Compound	Symmetry	Theory	Result
silicon monoselenide (SiSe)	Cmc2_1, no. 36	the study of doping limits (r²SCAN+rVV10, against HSE06's band edges)	n-type doping limit (E_CBM − E_F) -0.31 eV; lowest Fermi level attainable by p-type doping, referenced to the VBM -1.34 eV; lesser of the p-type doping limit above E_V and the n-type doping limit below E_C -1.34 eV
CdSb2O6	P-31m, no. 162	the study of doping limits (r²SCAN, against HSE06's band edges)	n-type doping limit (E_CBM − E_F) -1.10 eV; lowest Fermi level attainable by p-type doping, referenced to the VBM 1.70 eV
wurtzite-stannite copper zinc germanium sulfide	Pmn2_1, no. 31	the study of doping limits (r²SCAN, against HSE06's band edges)	n-type doping limit (E_CBM − E_F) 0.91 eV; lowest Fermi level attainable by p-type doping, referenced to the VBM 0.20 eV; higher of the two doping limits, each measured into the gap from its band edge 0.91 eV
BiAl(BO3)2	C2	the study of doping limits (r²SCAN, against HSE06's band edges)	n-type doping limit (E_CBM − E_F) 1.16 eV
Ag2ZnSnTe4	I-4, no. 82	the study of doping limits (r²SCAN, against HSE06's band edges)	n-type doping limit (E_CBM − E_F) 0.145 eV; lowest Fermi level attainable by p-type doping, referenced to the VBM -0.10 eV
Cd2OS	I-42d	the study of doping limits (r²SCAN, against HSE06's band edges)	n-type doping limit (E_CBM − E_F) -1.93 eV; lowest Fermi level attainable by p-type doping, referenced to the VBM 0.63 eV
ZnInAlS4	I-4, no. 82	the study of doping limits (r²SCAN+rVV10, against HSE06's band edges)	n-type doping limit (E_CBM − E_F) 0.54 eV; lowest Fermi level attainable by p-type doping, referenced to the VBM 1.32 eV; lesser of the p-type doping limit above E_V and the n-type doping limit below E_C 0.54 eV
Ca2ZnO3	C2/c, no. 15	the study of doping limits (r²SCAN, against HSE06's band edges)	n-type doping limit (E_CBM − E_F) 1.00 eV; lowest Fermi level attainable by p-type doping, referenced to the VBM 0.71 eV
sodium zirconate (Na2ZrO3)	C2/c, no. 15	the study of doping limits (r²SCAN, against HSE06's band edges)	n-type doping limit (E_CBM − E_F) 0.60 eV
Ba2ZnN2	I4/mmm, no. 139	the study of doping limits (r²SCAN, against HSE06's band edges)	n-type doping limit (E_CBM − E_F) -0.73 eV; lowest Fermi level attainable by p-type doping, referenced to the VBM 0.94 eV